Calculated properties

We ran GGA-PBEsol on Zr4CrN5 [R-3m] (+3.6% uniaxial strain along [0001]) and found that its DOS spin polarization near E_F is -16.83 % and its σ_uniaxial (tensile > 0) is 11.49 GPa. We ran r2SCAN meta-GGA on Li3Mg2O6Os [No. 12] and found that its nearest-neighbour Os–O distance is 1.98 Å, its nearest-neighbour Mg–O distance is 2.07 Å and its nearest-neighbour Li–O distance is 2.11 Å. When antisite Na on the Er sublattice (NaEr) in ErNaS2 [No. 166] is calculated with r2SCAN with HSE06 band edges, the unpaired electron count excluding 4f shells at charge 0 is 0.00, the unpaired electron count excluding 4f shells at charge -1 is 1 and the unpaired electron count excluding 4f shells at charge -2 is 0.00. When the Sr3P2O8 (0001) [R-3m]/Ba3P2O8 (0001) [R-3m] interface is calculated with r2SCAN+rVV10 with HSE06 band edges, the VBO (Sr3P2O8 relative to Ba3P2O8) is -0.00121 eV and the CBO (Sr3P2O8 relative to Ba3P2O8) is 0.475 eV. We ran HSE06 hybrid DFT on F6MoSr [No. 225] and found that its highest spin magnetic moment among all atomic sites is 1.732 Bohr magnetons. We ran r2SCAN+rVV10 on arsenic-selenium-sulfur glass (27 at.% As, 43 at.% Se and 30 at.% S) (remark: a learned potential made the glass) and found that its average BEC of As is 1.79 e, its average BEC of S is -0.90 e and its average BEC of Se is -0.51 e. We ran r2SCAN meta-GGA on Ag6Al2La [No. 123] and found that its intensity reflection coefficient at 450 nm is 65 %, its intensity reflection coefficient at 550 nm is 67 %, its intensity reflection coefficient at 633 nm is 69 % and its intensity reflection coefficient at 650 nm is 69 %. We ran r2SCAN meta-GGA on K5ThF9 [Cmc21] and found that its heat capacity per unit mass at constant volume and 298 K is 0.575 J g⁻¹ K⁻¹. We ran r2SCAN shifted to the HSE06 gap on CDy2F2 [No. 164] and found that its refractive index extrapolated to infinite wavelength is 2.50, its electronic dielectric constant is 6.23, its optical constant n at 589 nm is 3.21, its Δn(λ → ∞) is 0.257, its Δn(589 nm) is 0.952 and its direct absorption onset at α = 1 μm⁻¹ is 2.05 eV. When a neutral Ag monovacancy (VAg) (14-fold site) in Ag4AlMg3 [No. 166] (32-atom simulation cell) is calculated with r2SCAN meta-GGA, the average outward movement of the atoms coordinating the defect site is -0.031 Å and the largest atomic shift in the host crystal is 0.216 Å. When Ca4F5N [No. 71] (T = 300 K) is calculated with r2SCAN meta-GGA, the κ_L along a is 6.9 W/(m K), the lattice thermal conductivity along the b axis is 3.8 W/(m K) and the phonon thermal conductivity parallel to c is 3.1 W/(m K). We ran GGA-PBEsol on Hg3N4Nb3Ta6 [No. 162] and found that its mean atomic volume is 14.8 A^3/atom. When MgScGaS4 [Pnma] is calculated with HSE06 hybrid DFT, the electronic dielectric constant is 5.34, the refractive index (RI) is 2.31, the birefringence is 0.163, the R (below E_g) is 0.157 and the α_e is 20.6 Å³ per formula unit. When Mg8PtSi2 [No. 12] is calculated with r2SCAN meta-GGA, the nearest-neighbour Mg–Pt distance is 2.69 Å and the nearest-neighbour Mg–Si distance is 2.71 Å. We ran PET-MAD-S 1.6 (machine-learned potential) on AgGaSrZn2 [No. 107] and found that its lowest optical phonon frequency at Γ (imaginary shown as negative) is 52.98 1/cm. We ran HSE06 hybrid DFT on Nb incorporated on the Ti sublattice (NbTi) in ordered Hf0.75Ti0.25O2 [No. 2] (remark: further charges may be stable) and found that its donor level (1+/0) above E_v is 3.60 eV and its donor ionization energy (1+/0) is 1.07 eV. When Ge4I4O3Rb8S13Sb4 [No. 1] is calculated with r2SCAN+rVV10, the bulk modulus K is 14 GPa. When CaRh3SiSn [No. 187] is calculated with r2SCAN meta-GGA, the EFG V_zz (Sn) is -11.5 ×10²¹ V/m², the Sn-site field-gradient asymmetry parameter is 0.00, the EFG V_zz (Si) is -4.09 ×10²¹ V/m² and the Si-site field-gradient asymmetry parameter is 0.00. When the Mg–Cu complex (Mg(Hf)–Cu(i)) in monoclinic HfO2 is calculated with HSE06 hybrid DFT (remark: the host may rearrange around Mg_Hf(+2)), the binding energy E_b for Fermi level at the host's own trapped hole's level (positive if bound) is -0.35 eV. When Mg3S2Te4Zn3 [No. 1] is calculated with HSE06 hybrid DFT, the crystal density is 4.224 g/cm³, the average nearest-neighbor distance is 2.501 Å, the lattice constant a is 7.366 Å, the cell length b is 7.366 Å, the unit-cell edge length c is 7.443 Å and the mean Zn–neighbor distance (4 nearest neighbors) is 2.567 Å. We ran r2SCAN+rVV10 on Bi12Ir4Sr [No. 204] and found that its bulk modulus K is 87 GPa. We ran r2SCAN meta-GGA on Ti2Ni2Au [P4/mbm] and found that its calculated bandgap energy is 0.00 eV. When Cd2HgSSe2 [No. 36] is calculated with r2SCAN+rVV10, the elastic shear modulus is 14 GPa and the E-modulus is 38 GPa. When the MoS2 (0001) [R3m]/In2Si2O7 (110) [C2/m] interface is calculated with r2SCAN+rVV10 with HSE06 band edges, the VBO (MoS2 relative to In2Si2O7) is 2.82 eV and the CBO (MoS2 relative to In2Si2O7) is -0.550 eV.